When Pd5InSe (space group P4/mmm) is calculated with DFT-r2SCAN, the bulk modulus is 145 GPa.
When wolframite-type gallium niobate is calculated with DFT-r2SCAN, the bulk modulus is 214 GPa.
Experimentally, GaN (Fm-3m) has a bulk modulus of 208 GPa (NaCl type, bulk material, high-pressure phase, high-pressure X-ray diffraction). When rocksalt gallium(III) nitride (space group Fm-3m, cubic) is calculated with DFT (LDA), the bulk modulus is 250 GPa.
When Ca3NdO4 (space group Pm-3m) is calculated with DFT-r2SCAN, the bulk modulus is 126 GPa.
When tetragonal Ag2CdSnTe4 (space group I-42m, tetragonal) is calculated with r2SCAN+rVV10, the bulk modulus is 44 GPa.
We ran DFT-PBEsol on IrPd3Cu4 (space group P4/mmm) and found that its bulk modulus is 204 GPa.
We ran r2SCAN+U on trigonal NiU2O6 (space group P321, trigonal) and found that its bulk modulus is 150 GPa.
When La5PSb4 (space group I4/mmm) is calculated with PET-MAD-S 1.6 (machine-learned potential), the bulk modulus is 49 GPa.